Calculated properties

vdW-DF2 predicts that SnSeS in P3m1 has a unit cell volume (6 atoms) of 171.6 Å³ and a volume per atom of 28.60 Å³.
PBEsol gives MgPt2Ga in P63/mmc a unit cell volume of 131.5 Å³, a number of formula units Z of 2 and a volume per atom of 16.44 Å³.
PBEsol predicts that Zr4TiCu in P4/mmm has a unit cell volume of 116.9 Å³ and a number of formula units Z of 1.
r2SCAN predicts that BaIn₂O₄ in R3̄m has a unit cell volume (hexagonal axes, 21 atoms) of 362.5 Å³ and a volume per atom of 17.26 Å³.
r2SCAN predicts that GaSi2 in Cmmm has a unit cell volume (Z = 52) of 3042 Å³.
r²SCAN+rVV10 predicts that Sn₂PtS₂Se₄ in P3m1 has a unit cell volume (9 atoms) of 211.5 Å³.
LDA gives Pb₂CSn in P4̄m2 a unit cell volume of 99.58 Å³ and a number of formula units Z of 1.
PET-OMat-S (machine-learned potential) predicts that Sn₄Ge₂S₃Te₃ in P3m1 has a unit cell volume (12 atoms) of 329.1 Å³.